First-principles data

r2SCAN run on orthorhombic PtPdNb [Cmcm, orthorhombic] finished: second-order elastic constant C44 = 75.4 GPa, second-order elastic constant C55 = 81.9 GPa, second-order elastic constant C66 = 87.2 GPa
r2SCAN run on monoclinic ordered Hf0.25Ti0.75Si [Pm, monoclinic] finished: average Bader volume per Hf atom = 14.2 Å^3, average Bader volume per Ti atom = 10.8 Å^3, average Bader volume per Si atom = 19.0 Å^3
r2SCAN+rVV10 run on K3SiTe3 [C2/m] finished: centre of gravity of the occupied Te 5p states with respect to the top of the valence band = -1.36 eV
r2SCAN+rVV10 run on BaAu2P [I-4m2] finished: second-order elastic constant C11 = 155 GPa, second-order elastic constant C12 = 35.6 GPa, second-order elastic constant C13 = 43.0 GPa, second-order elastic constant C33 = 131 GPa, second-order elastic constant C44 = 24.1 GPa, second-order elastic constant C66 = 20.5 GPa
r2SCAN+D3(BJ) run on orthorhombic ordered Cs0.5Rb0.5Te [Pmc21, orthorhombic] finished: average electronic part of the relative permittivity = 4.935, direction-averaged n(0) = 2.221
r2SCAN run on rhombohedral Os3NaCs2O12 [R-3m, rhombohedral] finished: average volume per atom = 16.1 Å^3/atom
r2SCAN+rVV10 run on monoclinic Zn2PbCs2Se4 [C2/m, monoclinic] finished: minimum Zn–Se interatomic distance = 2.39 Å, minimum Pb–Se interatomic distance = 3.05 Å, minimum Cs–Se interatomic distance = 3.59 Å
sX-LDA run on rhombohedral ordered Mg0.5Hg0.5I [R-3m, rhombohedral], (11-20) facet, 6.1 Å film finished: calculated minimum direct energy gap = 2.958 eV
r2SCAN+U run on triclinic Mn3Fe2VP6O24 [P1, triclinic] finished: B/G ratio = 2.49, speed of sound (longitudinal) = 7.81 km/s, shear-wave speed cs = 3.99 km/s, average elastic wave velocity vm = 4.47 km/s, ΘD = 582 K, κ_min = 1.7 W/mK
r2SCAN+rVV10 run on hexagonal MoTe2(0001)/cubic InSb(111)A interface finished: ideal work of separation = 0.33 J/m², minimum interfacial distance = 3.54 Å
r2SCAN run on orthorhombic Th2MnN3 [Immm, orthorhombic] finished: N 2p electron count per atom (filled states) = 4.0, occupied N 2p band centre relative to EF = -4.21 eV
r2SCAN+D3 run on rock-salt YbS [Fm-3m, cubic] (remark: the same as without the splitting, since it is a metal in r²SCAN+D3) finished: NAC-corrected ω_max at Γ = 237 cm^-1; vs experiment: zone-centre LO phonon 276 cm⁻¹ (77 K, IR)
r2SCAN run on orthorhombic PtPdSi [Pnma, orthorhombic] finished: L* = 78, CIELAB a* (+ red, − green) = 1, CIE 1976 b* coordinate = 7, CIE 1976 a,b chroma = 7
r2SCAN+rVV10 with HSE06 band edges run on Fm-3m Pt(111) on R-3m RbDyS2(0001), fit 2 (remark: this method failed a lab check: a barrier's change between two metals on one substrate; 4f levels left out) finished: n-SBH = 2.86 eV, p-SBH = 0.280 eV
r2SCAN run on orthorhombic Al4IrRhLa2 [Amm2, orthorhombic] finished: average Bader volume per La atom = 23.1 Å^3, average Bader volume per Rh atom = 32.2 Å^3, average Bader volume per Ir atom = 36.2 Å^3, average Bader volume per Al atom = 13.0 Å^3
r2SCAN run on rhombohedral Co17YLa [R3m, rhombohedral] finished: zz component of the La electric-field-gradient tensor in its principal axis system = 4.26 ×10²¹ V/m², La-site field-gradient asymmetry parameter = 0.00, abs(CQ) for La = 21.2 MHz, highest-frequency La NQR line = 4.55 MHz, zz component of the Y electric-field-gradient tensor in its principal axis system = 3.79 ×10²¹ V/m², Y-site field-gradient asymmetry parameter = 0.00
r2SCAN+rVV10 run on (H3O)NO3 [Pna21] finished: electron effective mass me* along the c direction = 3.7 m₀, electron mass parallel to the b-axis = 6.5 m₀, electron effective mass along the a axis = 14 m₀
GW (G₀W₀@HSE06) run on antifluorite Rb2O finished: calculated band gap Eg = 3.22 eV
r2SCAN run on TiZrInN [P63/mmc, hexagonal], randomly substituted solid solution finished: mixing energy = 33.7 meV atom⁻¹, interaction parameter Ω = 0.269 eV per shared site, ρ = 6.97 g/cm³, (V − V_Vegard)/V_Vegard = 0.8 %
r2SCAN+U+rVV10 run on trigonal Mn2TlBr6 [P-31m, trigonal] finished: me* (DOS) = 0.50 m₀, effective density of states for electrons at T = 300 K = 8.8e+18 cm⁻³, energy difference from the first conduction band to the next with the same spin = 0.03 eV, valence-band hole effective mass = 1.6 m₀, hole DOS mass mdh = 4.4 m₀, effective density of states in the valence band at 300 K = 2.3e+20 cm⁻³
r2SCAN run on monoclinic Pd3PbNa4O8 [C2/m, monoclinic] finished: energy above the hull (EAH) = 61 meV atom⁻¹, atomisation energy per atom = 3.77 eV/atom, ρ = 6.16 g/cm³, E_form (SOC) = -1.124 eV/atom
HSE06+D3 run on rhombohedral Bi2PbPo4 [R-3m, rhombohedral] finished: calculated smallest direct gap = 0.17 eV, ρ = 10.05 g/cm³, ΔE vs. competing phases = 1 meV atom⁻¹
HSE06 run on tetragonal ordered Sr0.5Ca0.5O [I41/amd, tetragonal], -1.5% uniaxial strain along [110] finished: calculated band gap Eg = 5.00 eV
r2SCAN run on rhombohedral Nb2Si3C5 [R3m, rhombohedral] finished: lowest zone-center optical phonon frequency (negative if imaginary) = 21.40 cm^-1